r2SCAN predicts that orthorhombic ScFe₄B₂ (Cmmm) has a Bader volume averaged over Sc sites of 9.3 Å^3, a Bader volume averaged over Fe sites of 11.3 Å^3 and a Bader volume averaged over B sites of 10.4 Å^3.

r2SCAN gives Li3Pd4As (I4/mmm) a d_NN(Li–Pd) of 2.58 Å and a d_NN(Pd–As) of 2.59 Å.